Computed values

formula; space group; functional; total magnetic moment per formula unit [μB]
Cd2CuV; P4/mmm; r²SCAN; 0.00
Rb2Ce2ZrSe6; C2/m; r2SCAN+rVV10; 0.00
AlIrOsSi3; Aea2; r²SCAN; 0.00
D022 titanium trialuminide; -; r²SCAN; 0.00